Calculated properties

compound & space group & system & functional & remark & result \\
\hline
Fe$_{3}$PtNi$_{4}$ & R$\bar{3}$m, rhombohedral & neutral Fe-on-Pt antisite defect (Fe$_{Pt}$), 32-atom cell & N12 & - & N(E) within ~0.4 eV of E$_{F}$ 1.146 states/eV per atom; near-E$_{F}$ spin polarization -57.79 %; total spin magnetic moment of the cell 44.17 μB; largest on-site spin moment 2.604 μB \\
BaCaAu$_{2}$ & P4/mmm, tetragonal & Sr substituting for Ca (Sr$_{Ca}$), 1 in 8 & r²SCAN+SOC & - & N(E) within ~0.4 eV of E$_{F}$ 0.644 states/eV per atom \\
Ti$_{8}$MnCu$_{3}$ & P4/mmm, tetragonal & Cd substituting for Cu (Cd$_{Cu}$) (site 1 of 2), 1 in 12 & GGA-PBEsol & - & N(E) within ~0.4 eV of E$_{F}$ 1.014 states/eV per atom \\
Pt$_{2}$NiZn & P4/mmm, tetragonal & neutral H interstitial (H$_{i}$), 32-atom cell & GGA-PBEsol & - & N(E) within ~0.4 eV of E$_{F}$ 0.898 states/eV per atom; near-E$_{F}$ spin polarization -6.86 %; total spin magnetic moment of the cell 2.998 μB; largest on-site spin moment 0.285 μB \\
Ti10ZnSb5 & C2 & neutral Ti-on-Sb antisite (next to 10 Ti), 32-atom cell & r²SCAN+SOC & doubtful: the average over energy may be far from the value at the Fermi level itself, and can even change the other way & N(E) within ~0.4 eV of E$_{F}$ 0.870 states/eV per atom \\
Sn$_{2}$Si$_{6}$C$_{7}$Ge & R3m, rhombohedral & neutral vacancy on the C sublattice (V$_{C}$) (site 6 of 7), 48-atom cell & r²SCAN+SOC & - & N(E) within ~0.4 eV of E$_{F}$ 0.113 states/eV per atom \\
hexagonal close-packed Re & - & - & SG4 & - & N(E) within ~0.4 eV of E$_{F}$ 0.843 states/eV per atom \\
TiVB$_{2}$ & P2$_{1}$/c, monoclinic & 2 + 2 superlattice & MS1 & - & N(E) within ~0.4 eV of E$_{F}$ 0.411 states/eV per atom \\